Calculated properties

At the r2SCAN+rVV10 level, tetragonal NbLaBaO5 (P4/nmm) shows a unit cell volume of 308.8 Å³ and a number of atoms in the cell of 16.
According to rVV10, monoclinic SnSSe (C2/m) has a unit cell volume (Z = 8) of 608.6 Å³.
According to MACE-MPA-0 (machine-learned potential), trigonal lithium strontium orthosilicate (Li2SrSiO4) (P3121) has a unit-cell volume (24 atoms) of 281.7 Å³.
According to r2SCAN+D4, Cd2SeCl2 (P-3m1) has a volume of the unit cell of 121.2 Å³, a number of atoms in the cell of 5 and a volume per atom of 24.24 Å³.
At the TPSS level, KSnSb (P63mc) shows a unit cell volume of 224.8 Å³, a number of formula units Z of 2 and a volume per atom of 37.47 Å³.
According to PBEsol, orthorhombic SiGe (Iba2) has a unit-cell volume of 310.2 Å³ and a number of formula units Z of 8.
At the PET-OMAD-S (machine-learned potential) level, tetragonal GeBi2S2Te2 (I-4m2) shows a volume of the conventional unit cell of 405.9 Å³ and a number of atoms in the cell of 14.
At the r2SCAN+rVV10 level, monoclinic ZnY2SrO5 (P21/m) shows a cell volume V of 256.0 Å³ and a number of atoms in the cell of 18.